Compound	Space group	Case	Method	Remark	ω_max(Γ) [cm-1]
nisbite (NiSb2)	-	-	DFT (r2SCAN)	without LO-TO splitting	239
rhombohedral VFe4AlSi2	No. 166	-	vdW-DF3-opt2	without LO-TO splitting	383
CaLa2Te4	I-42d	-	r2SCAN+rVV10	without LO-TO splitting	169
orthorhombic InAl3AsBi3	No. 38	-	PET-OMat-S (machine-learned potential)	without LO-TO splitting	305
tetragonal MgTaGe	No. 129	-	DFT-PBEsol	without LO-TO splitting	283
rhombohedral MgAcGeBr	No. 166	at 1 GPa	rVV10	without LO-TO splitting	263
NbVO4	P2/c	-	r2SCAN+U	without LO-TO splitting	805
rhombohedral SrThI6	No. 148	-	SG4	without LO-TO splitting	140
orthorhombic Sn3ZnO4	No. 38	-3% biaxial strain in the (001) plane	r2SCAN+D3(BJ)	without LO-TO splitting	582
orthorhombic Sr2MnO3	No. 71	+0.5% uniaxial strain along [010]	rigid-ion Morse (force field)	doubtful: it relaxed to a cell whose proportions differ from the given one's by over 8%; without LO-TO splitting	561
triclinic Ba2Mg7F18	No. 2	-	DFT (r2SCAN)	without LO-TO splitting	558
rhombohedral KNa2BiBr6	No. 146	+0.8% biaxial strain in the (0001) plane	hybrid DFT (HSE06)	without LO-TO splitting	161
orthorhombic CdSiPBi	No. 24	+2.4% uniaxial strain along [010], other dimensions held	PET-OMat-S (machine-learned potential)	without LO-TO splitting	382
TiSi2C3	P3m1	-	DFT (r2SCAN)	without LO-TO splitting	834
monoclinic CsC4O2N2H3S	No. 12	-	DFT (r2SCAN)	without LO-TO splitting	3214
orthorhombic Ag2HgGeSe2Te2	No. 42	-1.5% uniaxial strain along [100]	DFT (r2SCAN)	without LO-TO splitting	244